Formula, Symmetry, Functional, Reflectance (λ = 450 nm) [%], Reflectance (λ = 550 nm) [%], Reflectance (λ = 633 nm) [%], Reflectance (λ = 650 nm) [%]
Pd3RhCa2Sb4, P-4m2, r²SCAN, 36, 46, 59, 61
Cu4Pt3Pd2, C2/m, r²SCAN, 60, 65, 68, 68
YCo4Si6, I-42m, r²SCAN, 48, 46, 45, 44
AlRh3Ti2, P-3m1, r²SCAN, 45, 46, 47, 47
Hf2Ge, P-62m, r²SCAN, 45, 60, 57, 57
In9Pt2Ba3, Immm, r²SCAN, 55, 57, 58, 58
SnNiTb, Pnma, r²SCAN, 43, 42, 47, 48
HfTi2NiRh2Al3, Amm2, r²SCAN, 55, 54, 55, 55
Cu5Pt6Ge, Cmmm, r²SCAN, 56, 56, 59, 59
BiZnFr, P-6m2, r2SCAN+rVV10, 42, 37, 38, 37
AuAg3Ba2, Fmmm, r²SCAN, 50, 52, 57, 58
Rh3TaLa2Ge4, P-4m2, r²SCAN, 46, 48, 50, 51